SrMgGe (Pnma, #62)
functional: DFT-PBEsol
volume of the conventional unit cell (12 atoms): 301.5 Å³